1. indium pyrosilicate (P21/m, no. 11): SevenNet-0 (machine-learned potential) unit-cell volume 269.8 Å³, number of atoms in the cell 22
2. NaPb3 (Pm-3m): PET-OMAD-S (machine-learned potential) unit-cell volume 114.3 Å³, number of atoms in the cell 4
3. InAl3P4 (Pmm2, no. 25): r²SCAN+D3(BJ)-ATM unit-cell volume 171.9 Å³, number of atoms in the cell 8
4. CsCl-type CsI (Pm-3m): PBE unit-cell volume (2 atoms) 101.4 Å³
5. Ba2Cu2HfS5 (C2/m): PET-MAD-S 1.6 (machine-learned potential) unit-cell volume (Z = 2) 444.9 Å³, volume per atom 22.24 Å³
6. Sn3Zn2SeSTe3 (Cm, no. 8): HSE06 unit-cell volume (20 atoms) 628.8 Å³
7. Na2Se2O7 (P-1, no. 2): r2SCAN unit-cell volume 307.3 Å³, number of formula units Z 2, volume per atom 13.97 Å³
8. Mg4RhNi (I422, no. 97): vdW-DF3-opt2 unit-cell volume 211.8 Å³, number of atoms in the cell 12